Computed values

orthorhombic MgY2S4 [#36] by r2SCAN meta-GGA => largest component of the Pockels tensor 2.64 pm/V, maximum electro-optic figure of merit n³r 40.5 pm/V, largest electro-optic n³r normalised to the permittivity along the field 2.32 pm/V
YBi2ScO6 [R3] by r2SCAN meta-GGA => largest component of the Pockels tensor 17.5 pm/V, maximum electro-optic figure of merit n³r 204 pm/V, largest electro-optic n³r normalised to the permittivity along the field 7.33 pm/V
cubic NbAg3Se4 [#215] by r2SCAN and r2SCAN+rVV10 => largest component of the Pockels tensor 0.44 pm/V, maximum electro-optic figure of merit n³r 5.74 pm/V, largest electro-optic n³r normalised to the permittivity along the field 0.98 pm/V, refractive index (RI) 2.347
rhombohedral Al3O7P [#160] by r2SCAN meta-GGA => largest component of the Pockels tensor 1.31 pm/V, maximum electro-optic figure of merit n³r 6.07 pm/V, largest electro-optic n³r normalised to the permittivity along the field 0.86 pm/V
monoclinic ZnMg2Te3 [#9] by r2SCAN and r2SCAN+rVV10 => largest component of the Pockels tensor 2.69 pm/V, maximum electro-optic figure of merit n³r 37.6 pm/V, largest electro-optic n³r normalised to the permittivity along the field 4.58 pm/V
gamma-stannous fluoride [#92] by r2SCAN meta-GGA => largest component of the Pockels tensor 0.82 pm/V, maximum electro-optic figure of merit n³r 4.80 pm/V, largest electro-optic n³r normalised to the permittivity along the field 0.38 pm/V
LiInS2 [Pna21] by r2SCAN meta-GGA => largest component of the Pockels tensor 1.78 pm/V, maximum electro-optic figure of merit n³r 17.9 pm/V, largest electro-optic n³r normalised to the permittivity along the field 2.27 pm/V
orthorhombic bromine monochloride [#63] by r2SCAN+rVV10 => largest component of the Pockels tensor 0.00 pm/V, maximum electro-optic figure of merit n³r 0.00 pm/V, largest electro-optic n³r normalised to the permittivity along the field 0.00 pm/V
trigonal Mo2WSe2S4 [#156] by r2SCAN and r2SCAN+rVV10 => largest component of the Pockels tensor 1.19 pm/V, maximum electro-optic figure of merit n³r 14.5 pm/V, largest electro-optic n³r normalised to the permittivity along the field 2.72 pm/V
NH4Be2(BO3)F2 [R3] by r2SCAN and r2SCAN+rVV10 => largest component of the Pockels tensor 1.15 pm/V, maximum electro-optic figure of merit n³r 3.94 pm/V, largest electro-optic n³r normalised to the permittivity along the field 0.72 pm/V
orthorhombic strontium orthogermanate [#33] by r2SCAN meta-GGA => largest component of the Pockels tensor 0.52 pm/V, maximum electro-optic figure of merit n³r 2.98 pm/V, largest electro-optic n³r normalised to the permittivity along the field 0.25 pm/V
orthorhombic WSr3N4 [#31] by r2SCAN meta-GGA => largest component of the Pockels tensor 5.01 pm/V, maximum electro-optic figure of merit n³r 50.4 pm/V, largest electro-optic n³r normalised to the permittivity along the field 4.29 pm/V
hexagonal Sc2CuAgO4 [#187] by r2SCAN meta-GGA => largest component of the Pockels tensor 0.18 pm/V, maximum electro-optic figure of merit n³r 2.46 pm/V, largest electro-optic n³r normalised to the permittivity along the field 0.17 pm/V
orthorhombic ordered In1.5Ga0.5O3 [#36] by r2SCAN meta-GGA => largest component of the Pockels tensor 2.47 pm/V, maximum electro-optic figure of merit n³r 23.0 pm/V, largest electro-optic n³r normalised to the permittivity along the field 1.66 pm/V
monoclinic lanthanum calcium borate [#5] by r2SCAN meta-GGA => largest component of the Pockels tensor 1.60 pm/V, maximum electro-optic figure of merit n³r 8.06 pm/V, largest electro-optic n³r normalised to the permittivity along the field 0.96 pm/V
tetragonal Ag2Ba2SeSF2 [#99] by r2SCAN meta-GGA => largest component of the Pockels tensor 0.53 pm/V, maximum electro-optic figure of merit n³r 6.33 pm/V, largest electro-optic n³r normalised to the permittivity along the field 0.51 pm/V